DFT results

At the r²SCAN+rVV10 level, TaTe in Pnma, orthorhombic (ISPIN = 1) shows a formation energy per atom of -0.12 eV atom⁻¹. At the SOGGA level, Lu3In3Se2S4 in P1 shows a formation energy per atom of -1.27 eV atom⁻¹. At the r²SCAN+SOC level, Nb2Pd4InGa in Pmmm (remark: doubtful: it includes the strain energy of another functional's geometry) shows a formation energy per atom of -0.41 eV atom⁻¹. At the N12 level, Y2ZrN3 in I4/mmm shows a formation energy per atom of -1.59 eV atom⁻¹. According to r²SCAN+rVV10, C5H9LiO2 in P21/c, monoclinic has a formation energy per atom of -0.56 eV atom⁻¹. When RuSi (phase not stated) is measured, the formation enthalpy is -67 kJ/mol (298 K). According to DFT-HSE06, RuSi in F-43m, cubic (remark: doubtful: it includes the strain energy of another functional's geometry) has a formation energy per atom of 0.22 eV atom⁻¹. At the r²SCAN+SOC level, CuAuZnPbSe4 in I-4 (remark: doubtful: it includes the strain energy of another functional's geometry) shows a formation energy per atom of -0.30 eV atom⁻¹. According to r²SCAN+U, La2LiMoO6 in P21/c, monoclinic has a formation energy per atom of -3.03 eV atom⁻¹. According to SCAN+rVV10, MoNbSi4 in P4/mmm, tetragonal has a formation energy per atom of -0.45 eV atom⁻¹. According to DFT-r2SCAN, Ta4Ru2NiPdSn4 in I-4 has a formation energy per atom of -0.29 eV atom⁻¹. According to DFT-r2SCAN, O8Pu3 in Cmcm, orthorhombic has a formation energy per atom of -2.82 eV atom⁻¹. At the r²SCAN+SOC level, Ga4HgP4S in R3m, rhombohedral (remark: doubtful: it includes the strain energy of another functional's geometry) shows a formation energy per atom of -0.48 eV atom⁻¹. At the DFT-r2SCAN level, CoNi2Zr8 in I4/mmm, tetragonal shows a formation energy per atom of -0.11 eV atom⁻¹. At the DFT (LDA) level, Ir3Mg in Imm2, orthorhombic shows a formation energy per atom of -0.25 eV atom⁻¹. According to vdW-DF3-opt1, Cd2Mg2STe3 in P3m1, trigonal has a formation energy per atom of -0.75 eV atom⁻¹. At the DFT-HSE06 level, Ba4Bi2Se in I4/mmm shows a formation energy per atom of -1.30 eV atom⁻¹. At the PET-OMat-S+D3(BJ) (machine-learned potential) level, AgTaI6 in C2/m shows a formation energy per atom of -0.64 eV atom⁻¹. According to SCAN, ordered Sr0.5Ca0.5Cd in Amm2, orthorhombic (remark: doubtful: it includes the strain energy of another functional's geometry) has a formation energy per atom of -0.37 eV atom⁻¹. According to r²SCAN+rVV10, Cl6Cs2CuNa in Fm-3m, cubic has a formation energy per atom of -1.66 eV atom⁻¹. At the optB88-vdW level, Pd5Sn in R32, rhombohedral (remark: doubtful: it includes the strain energy of another functional's geometry) shows a formation energy per atom of -0.31 eV atom⁻¹. According to DFT-r2SCAN, BHf2 in P-3m1, trigonal has a formation energy per atom of -0.49 eV atom⁻¹. At the DFT-r2SCAN level, Cu2C3N3H3I2 in Cmc21, orthorhombic shows a formation energy per atom of -0.03 eV atom⁻¹. According to DFT-r2SCAN, K3S6Sc2Tm in C2/m, monoclinic has a formation energy per atom of -2.08 eV atom⁻¹. When AlB2 (P6/mmm) is measured, the formation enthalpy is -67 kJ/mol, or -0.231 eV/atom (hexagonal). At the DFT-r2SCAN level, AlB2 in P6/mmm shows a formation energy per atom of -0.04 eV atom⁻¹.